Formula & Space group & Theory & Result \\
\hline
antimony(III) fluoride & R3m, No. 160 & r²SCAN+rVV10 & unit cell volume (hexagonal axes, 12 atoms) 189.8 Å³ \\
HfN2Ta & P-6m2, No. 187 & GGA-PBEsol & unit cell volume (Z = 1) 43.40 Å³; volume per atom 10.85 Å³ \\
YVN2 & R-3m & r2SCAN meta-GGA & unit cell volume (hexagonal axes, Z = 3) 133.7 Å³ \\
Mn2Co3Al & Cmmm & PET-OMat-S (machine-learned potential) & unit cell volume 137.9 Å³; number of formula units Z 2 \\
Al2InN6Sc3 & C2, No. 5 & PET-OMat-S (machine-learned potential) & unit cell volume 258.7 Å³; number of atoms in the cell 24 \\
Al3As4Ga & P-43m, No. 215 & r2SCAN meta-GGA & unit cell volume 183.5 Å³; number of atoms in the cell 8; volume per atom 22.94 Å³ \\
Y2Te7 & Cmcm & rev-vdW-DF2 & unit cell volume (Z = 4) 1098 Å³; volume per atom 30.51 Å³ \\
AsC2CuMn4 & P-6m2, No. 187 & PET-OMat-S (machine-learned potential) & unit cell volume 89.42 Å³; number of formula units Z 1 \\